DFT results

| formula | symmetry | case | experiment | theory | result |
|---|---|---|---|---|---|
| LiBiOSe | P4/nmm | - | - | DFT (PBEsol) | frequency of the lowest Γ-point optical mode (negative values denote imaginary frequencies) 48.89 cm^-1; one-third of the trace of the high-frequency dielectric tensor 8.937; long-wavelength index of refraction (isotropic average) 2.990 |
| 1T-SnS2 | - | - | - | rev-vdW-DF2 | frequency of the lowest Γ-point optical mode (negative values denote imaginary frequencies) 194.2 cm^-1 |
| tetragonal In3Ga2AlAs6 | P-4m2, No. 115 | - | - | DFT (PBEsol) | frequency of the lowest Γ-point optical mode (negative values denote imaginary frequencies) 41.87 cm^-1; average lattice thermal conductivity at 300 K 15.29 W m-1 K-1; κph(300 K) perpendicular to the c axis 17.09 W m-1 K-1; κph ∥ c at 300 K 11.69 W m-1 K-1; average κL at 300 K (isotopically pure) 15.34 W m-1 K-1 |
| monoclinic Zr2PbGeS6Se2 | Cm, No. 8 | at 4.5 GPa | - | PET-OMat-S+D3(BJ) (machine-learned potential) | frequency of the lowest Γ-point optical mode (negative values denote imaginary frequencies) 44.20 cm^-1 |
| tetragonal WNi3Zn2 | P4/mmm, No. 123 | - | - | PET-OMat-S (machine-learned potential) | frequency of the lowest Γ-point optical mode (negative values denote imaginary frequencies) 90.94 cm^-1 |
| monoclinic SrNa2SiSSe3 | Cm, No. 8 | - | - | DFT (PBEsol) | frequency of the lowest Γ-point optical mode (negative values denote imaginary frequencies) 66.76 cm^-1 |
| cubic CaF2 | Fm-3m, No. 225 | +1.12% shear strain between [001] and [110] | unstrained CaF2 (fluorite, Fm-3m): thermal conductivity = 9.7 W/(m K) (300 K) | DFT (PBEsol) | frequency of the lowest Γ-point optical mode (negative values denote imaginary frequencies) 243.6 cm^-1; average lattice thermal conductivity at 300 K 8.602 W m-1 K-1; average κL at 300 K (isotopically pure) 8.639 W m-1 K-1 |
| tetragonal LaCuZnGa2 | I-4m2, No. 119 | - | - | DFT (PBEsol) | frequency of the lowest Γ-point optical mode (negative values denote imaginary frequencies) 50.17 cm^-1; ρab (phonon-limited, 300 K) 18.14 μΩ-cm; phonon-limited electrical resistivity ρc at 300 K 14.76 μΩ-cm; total EPC strength λ 0.408; average distance an electron travels between collisions at 300 K 8.260 nm |
| rhombohedral LaInS2 | R3m, No. 160 | - | - | PET-OMAD-S (machine-learned potential) | frequency of the lowest Γ-point optical mode (negative values denote imaginary frequencies) 39.19 cm^-1 |
| rhombohedral Ga4AlP2As3 | R3m, No. 160 | +1.5% biaxial strain in the (0001) plane | - | HSE06 hybrid DFT | frequency of the lowest Γ-point optical mode (negative values denote imaginary frequencies) 49.21 cm^-1 |
| RbSnH | Ama2 | on the lattice of KSnH | - | HSE06 hybrid DFT | frequency of the lowest Γ-point optical mode (negative values denote imaginary frequencies) 39.96 cm^-1 |
| SrPdAg4 | P-6m2 | - | - | DFT (PBEsol) | frequency of the lowest Γ-point optical mode (negative values denote imaginary frequencies) 57.88 cm^-1 |
| Ga2GeTe | I-42d | +2% biaxial strain in the (001) plane | - | r2SCAN meta-GGA | frequency of the lowest Γ-point optical mode (negative values denote imaginary frequencies) 62.48 cm^-1 |
| rhombohedral CrB2 | R-3m, No. 166 | on the lattice of MoB2 | - | HSE06 hybrid DFT | frequency of the lowest Γ-point optical mode (negative values denote imaginary frequencies) 210.9 cm^-1 |
| monoclinic RbTlCuAuI4 | C2, No. 5 | +1% uniaxial strain along [100] | - | DFT (PBEsol) | frequency of the lowest Γ-point optical mode (negative values denote imaginary frequencies) 19.39 cm^-1 |
| tetragonal MgIn2SnAs4 | I-42m, No. 121 | - | - | r2SCAN meta-GGA | frequency of the lowest Γ-point optical mode (negative values denote imaginary frequencies) 60.78 cm^-1 |